Simulation summary

With r²SCAN with HSE06 band edges, we obtain for Mg replacing Cu (MgCu) in roquesite (copper indium disulfide) (in the growth limit that most favours this defect) an energy of formation for net charge +1 with the electron chemical potential at the VBM of -0.53 eV and an energy of formation for net charge 0 with the electron chemical potential at the VBM of 0.65 eV.

With AM05, we obtain for Cd₂SeS (P-4m2, no. 115) (2:2 superlattice) a cell volume per atom of 26.8 Å^3/atom.